Computed values

Calculations on UPdBi2 (P4/nmm) with r2SCAN yield a net magnetic moment of 0.00 μB per formula unit.

With r2SCAN, we obtain for K2CaH4 (I4/mmm) a total spin moment of 0.00 μB/formula unit.

With WC, we obtain for Ti2CrN3 (P-3m1) (remark: another spin order may be lower) a magnetic moment per formula unit of 2.36 μB.

With r2SCAN, we obtain for MnCo7 (Fm-3m) a magnetic moment of 15.85 μB per formula unit.

With PBE+U, we obtain for vanadium monoxide (R-3m) a net magnetic moment of 0.00 μB/formula unit.

Calculations on TlMnOSe (P4/nmm) with r2SCAN+rVV10 (remark: another spin order may be lower) yield a total magnetic moment of 3.93 μB per formula unit.

With r2SCAN+rVV10, we obtain for Na2SrBi2O5 (C2) a net magnetic moment of 0.00 μB per formula unit.

Calculations on InSiSe3 (P-31m) with r2SCAN+rVV10 yield a total magnetic moment of 0.00 μB/formula unit.

With optPBE-vdW, we obtain for Cs2KMoCl6 (Fm-3m) (remark: other calculations of this phase find no net moment) a magnetic moment of 3.0 μB/formula unit.

Calculations on Pt3Ni3Cd2 (Pmmm) with PBEsol (remark: another spin order may be lower) yield a total magnetic moment of 1.87 μB per formula unit.

With r2SCAN, we obtain for UOs2Si2 (I4/mmm) a magnetic moment of 0.00 μB per formula unit.

Calculations on Cu3InSe4 (P-4m2) with PBEsol yield a total magnetic moment of 0.00 μB per formula unit.